DFT results

According to r²SCAN, harmonic, at constant volume, orthorhombic zinc germanium nitride (ZnGeN2) (element: N) has a harmonic heat capacity CV at 298 K (r2SCAN) of 70.4 J/(mol K).